## Y-Pd-Ga compound YPdGa2 (space group R-3m, #166)
MACE-MPA-0 (machine-learned potential) results
elastic constant C44: 45.23 GPa
Poisson's ratio (Hill average): 0.305
longitudinal speed of sound in a polycrystal: 4.213 km/s
transverse speed of sound in a polycrystal: 2.231 km/s
elastic Debye temperature: 274.6 K

## Cu15ZnAl4 (space group P4/mmm)
r2SCAN results
bulk modulus: 151 GPa

## MgAu5As (space group P4/mmm)
HSE06 results
calculated band gap: 0.00 eV

## V-Mo compound V11Mo (space group Immm, #71)
PBEsol results
density of states within about 0.4 eV of the Fermi level: 1.505 states/eV per atom
shear modulus (Hill average): 45.25 GPa
Young's modulus (Hill average): 126.4 GPa
Poisson's ratio (Hill average): 0.397
longitudinal speed of sound in a polycrystal: 6.180 km/s
transverse speed of sound in a polycrystal: 2.558 km/s

## ordered Sc0.125In0.75Ga0.125N (space group P3m1, #156)
r2SCAN+SOC results
calculated smallest direct gap: 0.563 eV

## Y4Ni3C5 (yttrium nickel carbide) (space group C2/m, #12)
r2SCAN results
shear modulus: 57.0 GPa
Young's modulus: 147 GPa
Poisson ratio: 0.29
density: 5.61 g/cm³
hydrostatic bulk modulus: 117 GPa
universal anisotropy index: 1.2

## Mg2TiO2(BO3) (space group Pbam, #55)
r2SCAN results
density: 3.56 g/cm³
energy above competing phases: 26 meV/atom
cohesive energy: 6.14 eV/atom

## ScGaAl2S6 (scandium gallium aluminum sulfide) (space group C2/c, #15), T = 300 K
r2SCAN results
frequency below which heat is carried in 100 nm grains (50%): 66 cm-1
frequency below which heat is carried in 100 nm grains (90%): 393 cm-1

## Sc2SiC (space group C2/c, #15)
r2SCAN results
plasma frequency: 1.68 eV
rms Fermi velocity: 4.24 ×10⁵ m/s
resistivity times mean free path: 83.4 ×10⁻¹⁶ Ω m²
lowest plasma frequency: 0.92 eV
highest plasma frequency: 2.37 eV
resistivity times mean free path along best axis: 48.4 ×10⁻¹⁶ Ω m²

## Ba2LaRh (space group P4/nmm)
r2SCAN results
magnetisation: 0.005 T
spin polarisation at Fermi level: -30 %

## Ti2NbP (titanium niobium phosphide) (space group Cmcm, #63)
r2SCAN results
quadrupole coupling size (Nb): 42.5 MHz
highest NQR line (Nb): 7.07 MHz
field gradient Vzz (P): 1.66 ×10²¹ V/m²
field gradient's asymmetry (P): 0.30

## Ca-Ni compound Ca2Ni3 (space group Cmce, #64), (0 0 1) facet, half a layer of Ni termination above Ca
r2SCAN results
outer atoms move out from slab middle (Ni): -0.23 Å